| crystal | functional | shortest film–substrate distance [Å] | interfacial dipole [eV] |
|---|---|---|---|
| Nb₂Se(001) (C2/m)/MoTe₂(0001) (P6₃/mmc) junction | r²SCAN+rVV10 | 3.13 | -0.44 |